rhombohedral VNbF7 (space group R3) by r2SCAN+U -> density ρ 3.85 g/cm3
rhombohedral LaRb3Br6 (space group R-3c) by r2SCAN -> density ρ 3.44 g/cm3, decomposition energy ΔE_d (compound minus competing phases) 28 meV atom⁻¹, cohesive energy E_c 3.54 eV per atom